According to r2SCAN+rVV10, Ta0.42Hf0.3Sr0.15Zr0.13O2.06 glass (remark: a learned potential made the glass) has a dielectric constant (electronic part) of 4.13 and an εs of 18.4.

According to r2SCAN+rVV10, Zr0.83Ba0.17O1.83 glass (remark: a learned potential made the glass) has a dielectric constant (electronic part) of 4.31 and an εs of 22.5.

According to r2SCAN+rVV10, In0.58Ga0.24Mg0.18O1.41 glass (remark: a learned potential made the glass) has a dielectric constant (electronic part) of 4.06 and an εs of 15.0.

According to r2SCAN+rVV10, yttrium aluminum zirconium hafnium oxynitride glass (Y0.7Al0.11Zr0.1Hf0.09O1.324N0.181) (remark: a learned potential made the glass) has a dielectric constant (electronic part) of 4.25 and an εs of 19.3.

At the r2SCAN+rVV10 level, amorphous As40Se40Te20 (remark: a learned potential made the glass) shows a dielectric constant (electronic part) of 10.5 and an εs of 16.0.

According to r2SCAN+rVV10, Se0.85Sn0.15 glass (remark: a learned potential made the glass) has a dielectric constant (electronic part) of 7.29 and an εs of 9.76.

According to r2SCAN+rVV10, Hf0.85Y0.15O1.93 glass (remark: a learned potential made the glass) has a dielectric constant (electronic part) of 4.33 and an εs of 20.1.

At the r2SCAN+rVV10 level, Si0.58Zn0.27La0.15O1.65 glass (remark: a learned potential made the glass) shows a dielectric constant (electronic part) of 2.85 and an εs of 8.72.

At the r2SCAN+rVV10 level, Si0.78Ge0.12Al0.1O1.95 glass (remark: a learned potential made the glass) shows a dielectric constant (electronic part) of 2.18 and an εs of 4.08.

According to r2SCAN+rVV10, InGaZnOx glass (In:Ga:Zn = 38:33:29) (remark: a learned potential made the glass) has a dielectric constant (electronic part) of 4.15 and an εs of 14.9.

According to r2SCAN+rVV10, amorphous Si80Mg20 oxide (remark: a learned potential made the glass) has a dielectric constant (electronic part) of 2.28 and an εs of 4.88.